DFT results

formula  space group  theory  result
Cd3 Se2 Sn2 Te3  No. 12  PET-OMAD-S (machine-learned potential)  conventional cell volume 531.8 Å³; number of atoms in the cell 20; volume per atom 26.59 Å³
In1 Rb1 S2  No. 140  DFT-r2SCAN  conventional cell volume 442.8 Å³; number of formula units Z 4; volume per atom 27.68 Å³
S6 Sn1 Y3  No. 36  DFT-r2SCAN  conventional cell volume 944.0 Å³; number of atoms in the cell 40
C2 Ta3 Zr1  No. 12  DFT-PBEsol  conventional cell volume (24 atoms) 341.5 Å³; volume per atom 14.23 Å³
hexagonal nickel monoselenide  -  rSCAN  conventional cell volume (4 atoms) 60.55 Å³
WC-type tantalum(IV) carbide  -  BLYP  conventional cell volume (Z = 1) 24.05 Å³; volume per atom 12.02 Å³
Al1 Ga1 In1 P3  No. 156  RPBE  conventional cell volume 140.4 Å³; number of formula units Z 1; volume per atom 23.40 Å³
1T-niobium(IV) telluride  No. 164  optB88-vdW  conventional cell volume (Z = 1) 86.00 Å³
In2 Mg6 Sr1  No. 123  DFT-PBEsol  conventional cell volume (9 atoms) 228.2 Å³
Ag2 La1 Zn2  No. 69  DFT-r2SCAN  conventional cell volume (20 atoms) 416.1 Å³
Al1 Ru1 Ti2  No. 156  PET-MAD-S 1.6 (machine-learned potential)  conventional cell volume 63.64 Å³; number of formula units Z 1
rock salt lithium iodide  -  revPBE+D3(BJ)  conventional cell volume 198.1 Å³; number of formula units Z 4
manganese tetraboride  No. 14  r2SCAN+rVV10  conventional cell volume (Z = 4) 143.6 Å³
Eu1 Ni1 Si3  No. 107  DFT-PBEsol  conventional cell volume 158.4 Å³; number of atoms in the cell 10
rutile magnesium difluoride  No. 136  PET-MAD-S 1.6 (machine-learned potential)  conventional cell volume 64.79 Å³; number of atoms in the cell 6; volume per atom 10.80 Å³
Li2 Nb1 O6 Ta1  No. 146  DFT-PBE  conventional cell volume (hexagonal axes) 327.3 Å³; number of atoms in the cell 30; volume per atom 10.91 Å³